Calculated properties

DFT-r2SCAN gives hexagonal Cu3S3Sr in P6_3/m, hexagonal an energy above the ground-state hull of 45 meV/atom, a cohesive energy of 4.04 eV per atom, a total DOS at the Fermi energy of 0.34 per eV per atom, a bare Sommerfeld coefficient of 5.60 mJ/(mol K²) and a mass density of 4.21 g/cm^3.
DFT-r2SCAN gives Gd2WO6 in P212121 a constant-volume heat capacity at 50 K of 35.1 J/(mol K), a constant-volume heat capacity at 100 K of 80.1 J/(mol K), a constant-volume heat capacity at 200 K of 141.3 J/(mol K), a constant-volume heat capacity at 298 K of 173.7 J/(mol K), a constant-volume heat capacity at 600 K of 208.8 J/(mol K) and a constant-volume heat capacity at 1000 K of 218.7 J/(mol K).
DFT-r2SCAN predicts that orthorhombic Ga3PdY4 in Pmm2, orthorhombic has an energy above the ground-state hull of 49 meV/atom, a cohesive energy of 4.39 eV per atom, a total DOS at the Fermi energy of 0.74 per eV per atom, a bare Sommerfeld coefficient of 14.00 mJ/(mol K²) and a mass density of 5.92 g/cm^3.
DFT-r2SCAN predicts that Sr2AgAl3Ge4 in P-4m2 has an energy above the ground-state hull of 96 meV/atom, a cohesive energy of 3.64 eV per atom, a total DOS at the Fermi energy of 0.19 per eV per atom, a bare Sommerfeld coefficient of 4.5 mJ/(mol K²) and a mass density of 5.03 g/cm^3.